DFT results

| Formula | Space group | System | Method | Lattice thermal conductivity [W/(m K)] | Isotopically pure lattice thermal conductivity [W/(m K)] | Lattice thermal conductivity in 100 nm grains [W/(m K)] | Lattice thermal diffusivity [mm²/s] | Isochoric heat capacity [MJ/(m³ K)] | Heat capacity weighted anharmonic linewidth percent of frequency |
|---|---|---|---|---|---|---|---|---|---|
| SmAsO4 | I41/amd | at 600 K | r2SCAN | 5.3 | 5.4 | 4.2 | 2.0 | 2.73 | 3.0 |